formula	symmetry	functional	result
NiPd3Ge4	Cc	MACE-MPA-0 (machine-learned potential)	volume of the unit cell (Z = 4) 506.4 Å³
Ga3P3H2	R3m	PBE+D3(BJ)	unit cell volume (hexagonal axes, Z = 3) 413.9 Å³; volume per atom 17.24 Å³
W31Cd	Fm-3m	LDA	unit cell volume 1981 Å³; number of formula units Z 4; volume per atom 15.48 Å³
Cd3BeS2Se2	R3m	MS-PBEl	volume of the unit cell (hexagonal axes) 590.5 Å³; number of formula units Z 3; volume per atom 24.60 Å³
GaAs	R-3m	PET-OMAD-S (machine-learned potential)	unit-cell volume (hexagonal axes) 276.6 Å³; number of formula units Z 6
Pd5AgSe	P4/mmm	r²SCAN	cell volume 113.4 Å³; number of formula units Z 1
LuYTaVO8	C2	r²SCAN	conventional cell volume 284.2 Å³; number of atoms in the cell 24
YAgGa	P6_3/mmc	LDA	unit-cell volume (Z = 2) 118.1 Å³
K4Ni3O6	C2/m	r²SCAN	unit-cell volume 422.5 Å³; number of formula units Z 2
Pd2GeSi	Pmc21	GGA-PBEsol	volume of the unit cell 121.6 Å³; number of atoms in the cell 8; volume per atom 15.21 Å³
ZrSi4C5	R3m	GFN1-xTB (tight binding)	unit cell volume (hexagonal axes, Z = 3) 371.3 Å³
AuMg3Zn2	Amm2	SOGGA	volume of the unit cell (12 atoms) 203.2 Å³